DFT results

formula	symmetry	method	remark	result
LaCoPdSb2	P4/nmm	r2SCAN+rVV10	-	unit cell volume (Z = 2) 207.7 Å³
B₂NP	R3m	SevenNet-l3i5 (machine-learned potential)	doubtful: it relaxed to a cell whose proportions differ from the given one's by over 8%	unit cell volume (hexagonal axes) 97.07 Å³; number of atoms in the cell 12